Simulation summary

* BaAg2Cl8 [I422]: r2SCAN+rVV10 cell volume V 616.2 Å³, number of formula units Z 2
* ZrNb3 [Fm-3m]: vdW-DF-cx volume of the unit cell (16 atoms) 296.7 Å³
* KI3Cl2 [C2]: r2SCAN+rVV10 conventional cell volume 437.5 Å³, number of formula units Z 2
* chromium antimony triselenide [P21/m]: r2SCAN+rVV10 unit cell volume 242.4 Å³, number of formula units Z 2
* La3Au3BiSbPH3 [R3]: PBEsol+D3 unit cell volume (hexagonal axes) 692.7 Å³, number of formula units Z 3
* ideal beta-cristobalite GeO2 [Fd-3m]: PBE unit cell volume (24 atoms) 512.2 Å³
* potassium tetrabromoaluminate [I41/a]: r²SCAN unit cell volume 817.0 Å³, number of atoms in the cell 24, volume per atom 34.04 Å³
* KCuIrBr6 [C2]: r2SCAN+rVV10 cell volume V (Z = 2) 531.2 Å³
* Mg2ZnGa9 [P4/mmm]: r²SCAN volume of the conventional unit cell (12 atoms) 210.0 Å³
* Cs2VO2(AsO4) [P21/m]: r²SCAN conventional cell volume 388.6 Å³, number of atoms in the cell 20, volume per atom 19.43 Å³
* WMo [P4/nmm]: r²SCAN volume of the conventional unit cell 63.04 Å³, number of formula units Z 2
* Mg4NAsCl2 [I-4m2]: AM05 unit cell volume 289.0 Å³, number of atoms in the cell 16
* SnGe4Se3Te2 [I4mm]: PBEsol unit cell volume 494.1 Å³, number of formula units Z 2
* YMgPt [Pnma]: r²SCAN unit-cell volume (12 atoms) 254.5 Å³
* Ti2Nb2SeS [Imma]: HSE06+D3(BJ) volume of the unit cell 388.1 Å³, number of formula units Z 4, volume per atom 16.17 Å³
* Mg3Y6Al2In [Immm]: LDA cell volume V 574.6 Å³, number of atoms in the cell 24, volume per atom 23.94 Å³
* PtGeTe [P213]: r2SCAN+rVV10 unit-cell volume 247.1 Å³, number of atoms in the cell 12, volume per atom 20.59 Å³
* HfPtS3Te [P3m1]: vdW-DF-C09 cell volume V 132.1 Å³, number of formula units Z 1
* Y4AuZn [P4/mmm]: MACE-MPA-0 (machine-learned potential) unit cell volume 161.5 Å³, number of atoms in the cell 6
* Ag2GeS3 [Cmc21]: r²SCAN cell volume V (Z = 4) 536.4 Å³
* InAl3O6 [R3]: PBEsol cell volume (hexagonal axes) 284.4 Å³, number of formula units Z 3
* Ti4Ni4In2BiSb [I-4]: r2SCAN+rVV10 unit-cell volume 414.8 Å³, number of atoms in the cell 24
* sinoite (disilicon dinitride oxide): PBEsol+D3(BJ) volume of the conventional unit cell 231.1 Å³, number of atoms in the cell 20
* Ba2IrNiO6 [Fm-3m]: LDA (remark: doubtful) volume of the conventional unit cell (Z = 4) 487.5 Å³
* Y3CH5 [P-62m]: r²SCAN volume of the conventional unit cell (9 atoms) 116.2 Å³, volume per atom 12.91 Å³
* La3HfSb5 [P63/mcm]: r²SCAN unit cell volume 517.9 Å³, number of atoms in the cell 18
* zirconium silicon sulfide [P4/nmm]: HSE06+D3 cell volume 96.84 Å³, number of atoms in the cell 6
* TiIr2In [P4/mmm]: r2SCAN+rVV10 conventional cell volume (Z = 1) 62.99 Å³, volume per atom 15.75 Å³
* ordered Sc0.75Ga0.25N [Cmmm]: r2SCAN+rVV10 volume of the unit cell 175.2 Å³, number of atoms in the cell 16
* TiFeGe [P-62m]: r²SCAN unit cell volume 126.7 Å³, number of atoms in the cell 9, volume per atom 14.08 Å³
* RbNaMg2H6 [P4/mmm]: r2SCANh volume of the unit cell 124.7 Å³, number of atoms in the cell 10
* AuInZrTe3 [P21/m]: r2SCAN+rVV10 unit-cell volume (Z = 2) 343.4 Å³